Calculated properties

Q: What does r²SCAN give for InAg4Sc (space group P6/mmm, #191)?
A: The E_hull is 94 meV per atom, the E_coh is 3.11 eV/atom, the Fermi-level density of states is 0.54 per eV per atom, the γ_band is 7.68 mJ/(mol K²) and the ρ_calc is 8.51 g cm⁻³.

Task: estimate the r²SCAN result for HgCdSeTe (space group I212121).
Answer: wavenumber of the lowest-lying optical phonon at the Brillouin zone centre (negative if imaginary) 17.44 cm⁻¹, isotropically averaged linear thermal expansion coefficient (TEC) at 300 K 4.082 ppm/K, thermodynamic Grüneisen parameter γth at 300 K 0.439, heat capacity Cp at 300 K 97.52 J/(mol K) and standard entropy at 298.15 K 198.12 J/(mol K)

Task: estimate the r²SCAN result for Sn3Yb (space group Pm-3m, #221).
Answer: E_hull 0.0 meV per atom, E_coh 3.37 eV/atom, Fermi-level density of states 0.30 per eV per atom, γ_band 2.80 mJ/(mol K²), ρ_calc 8.56 g cm⁻³ and formation enthalpy with spin-orbit coupling -0.413 eV/atom
Experiment gives it a formation enthalpy of -45.86 kcal/mol, or -0.4972 eV/atom (AuCu3 type, 298 K, DTA).

Q: What does r²SCAN give for V3Ni12Zn (space group P4/mmm)?
A: The E_hull is 24 meV per atom, the E_coh is 4.65 eV/atom, the Fermi-level density of states is 0.62 per eV per atom, the γ_band is 23.4 mJ/(mol K²) and the ρ_calc is 8.78 g cm⁻³.

Q: What does r²SCAN give for Rh2Sc7Se2 (space group Imm2, #44)?
A: The E_hull is 0.0 meV per atom, the E_coh is 5.10 eV/atom, the Fermi-level density of states is 0.66 per eV per atom, the γ_band is 16.9 mJ/(mol K²) and the ρ_calc is 5.06 g cm⁻³.

Task: estimate the r2SCAN+U result for NiBa3O5 (space group I4/mcm, #140).
Answer: E_hull 68 meV per atom, Fermi-level density of states 0.32 per eV per atom, γ_band 6.66 mJ/(mol K²) and ρ_calc 5.98 g cm⁻³

Q: What does r²SCAN give for Ta3S4 (space group P6_3/m, #176)?
A: The vibrational entropy S_vib at T = 50 K is 16.8 J/(mol K), the vibrational entropy S_vib at T = 100 K is 55.3 J/(mol K), the vibrational entropy S_vib at T = 200 K is 131.6 J/(mol K), the vibrational entropy S_vib at T = 298 K is 189.7 J/(mol K), the vibrational entropy S_vib at T = 600 K is 303.8 J/(mol K) and the vibrational entropy S_vib at T = 1000 K is 391.3 J/(mol K).

Task: estimate the r2SCAN+rVV10 result for La2CaBaSe4 (space group P2/m, #10).
Answer: E_hull 72 meV per atom, E_coh 5.21 eV/atom, Fermi-level density of states 0.44 per eV per atom, γ_band 8.32 mJ/(mol K²) and ρ_calc 5.46 g cm⁻³

Q: What does r²SCAN give for TiCs2Ge3O9 (space group P6_3/m, #176)?
A: The vibrational entropy S_vib at T = 50 K is 40 J/(mol K), the vibrational entropy S_vib at T = 100 K is 116 J/(mol K), the vibrational entropy S_vib at T = 200 K is 246 J/(mol K), the vibrational entropy S_vib at T = 298 K is 351 J/(mol K), the vibrational entropy S_vib at T = 600 K is 573 J/(mol K) and the vibrational entropy S_vib at T = 1000 K is 753 J/(mol K).

Q: What does r2SCAN, harmonic, at constant volume give for ZnIr2Ti (space group Fm-3m, #225) (element: Zn)?
A: The r2SCAN harmonic phonon heat capacity at 298 K is 92.8 J/(mol K).

Task: estimate the r²SCAN result for Al2SnB2O6F2 (space group I4_1/amd, #141).
Answer: vibrational entropy S_vib at T = 50 K 12 J/(mol K), vibrational entropy S_vib at T = 100 K 42 J/(mol K), vibrational entropy S_vib at T = 200 K 117 J/(mol K), vibrational entropy S_vib at T = 298 K 187 J/(mol K), vibrational entropy S_vib at T = 600 K 358 J/(mol K) and vibrational entropy S_vib at T = 1000 K 506 J/(mol K)

Q: What does r2SCAN+U+rVV10 give for Co2Cs3Br8 (space group R-3m, #166)?
A: The E_hull is 66 meV per atom, the Fermi-level density of states is 0.62 per eV per atom, the γ_band is 19.0 mJ/(mol K²) and the ρ_calc is 4.12 g cm⁻³.